Simulation summary

At the r2SCAN level, SnHgSeTe (No. 25) shows a unit cell volume (4 atoms) of 116.6 Å³.
According to vdW-DF2, HgPbF6 (No. 148) has a cell volume V (hexagonal axes, 24 atoms) of 406.1 Å³.